First-principles data

When CaV₂O₆ (calcium metavanadate) (C2/m) is calculated with rVV10, the volume of the conventional unit cell (18 atoms) is 249.8 Å³. When ordered Ti₀.₅Zr₀.₅C (R3̄m) is calculated with MACE-MPA-0 (machine-learned potential), the volume of the conventional unit cell (hexagonal axes) is 141.4 Å³ and the number of atoms in the cell is 12. We ran DFT (LDA) on CH₂N₄ (P1) and found that its volume of the conventional unit cell (Z = 1) is 66.68 Å³. When LiSrBi (P63/mmc) is calculated with hybrid DFT (HSE06), the volume of the conventional unit cell (6 atoms) is 176.6 Å³. We ran DFT-PBEsol on V₁₁Pt (Immm) and found that its volume of the conventional unit cell is 312.4 Å³ and its number of atoms in the cell is 24. We ran SevenNet-0 (machine-learned potential) on TaVN2 (Amm2) and found that its volume of the conventional unit cell (Z = 4) is 161.4 Å³. We ran optB86b-vdW on CsLiI₂ (P4/nmm) and found that its volume of the conventional unit cell is 322.8 Å³, its number of formula units Z is 2 and its volume per atom is 40.35 Å³. We ran DFT (r2SCAN) on LuOCl (P4/nmm) and found that its volume of the conventional unit cell (Z = 2) is 104.0 Å³. We ran r²SCAN+SOC on NaLuSe2 (R-3m) and found that its volume of the conventional unit cell (hexagonal axes, 12 atoms) is 293.9 Å³. When Mg₁₂Zn₃AlSe₁₆ (R3m) is calculated with DFT (r2SCAN), the volume of the conventional unit cell (hexagonal axes, 192 atoms) is 4902 Å³. We ran DFT (LDA) on Ag₃AsO₄ (silver arsenate) (P4̄3n) and found that its volume of the conventional unit cell is 216.5 Å³ and its number of atoms in the cell is 16. We ran hybrid DFT (HSE06) on Pt₁₀SnPb (Pmmm) and found that its volume of the conventional unit cell (Z = 1) is 193.2 Å³. We ran PBE+U on Gd₄Mn₂P₅ (P3̄m1) and found that its volume of the conventional unit cell is 226.1 Å³, its number of atoms in the cell is 11 and its volume per atom is 20.55 Å³. We ran DFT (r2SCAN) on Zn3Be10S13 (P63) and found that its volume of the conventional unit cell is 809.6 Å³ and its number of formula units Z is 2. When TiNbC (R3m) is calculated with DFT (r2SCAN), the volume of the conventional unit cell (hexagonal axes) is 123.0 Å³ and the number of formula units Z is 3. We ran DFT-PBEsol on NbMoW (Imma) and found that its volume of the conventional unit cell (12 atoms) is 203.2 Å³. When AgAu₂ (C2/m) is calculated with DFT-PBEsol, the volume of the conventional unit cell (12 atoms) is 202.2 Å³. We ran hybrid DFT (HSE06) on SrPd₃Au₂ (Cmmm) and found that its volume of the conventional unit cell is 238.3 Å³ and its number of atoms in the cell is 12. We ran rev-vdW-DF2 on AlTaSe₄ (P2/m) and found that its volume of the conventional unit cell (6 atoms) is 139.5 Å³ and its volume per atom is 23.25 Å³. We ran DFT (r2SCAN) on MgPd₂Sb (Fm3̄m) and found that its volume of the conventional unit cell is 273.4 Å³ and its number of atoms in the cell is 16. When Rh(NO2)3 (P63) is calculated with DFT (r2SCAN), the volume of the conventional unit cell is 287.0 Å³ and the number of formula units Z is 2. When AgIn₂AsTe₂ (I4̄m2) is calculated with r²SCAN+rVV10, the volume of the conventional unit cell (Z = 2) is 379.4 Å³ and the volume per atom is 31.62 Å³. When Ag₂IrGa (P2/m) is calculated with DFT (r2SCAN), the volume of the conventional unit cell is 248.5 Å³ and the number of formula units Z is 4. When K₅CuSe₃ (P6̄2m) is calculated with PET-OMat-S (machine-learned potential), the volume of the conventional unit cell (Z = 1) is 327.8 Å³.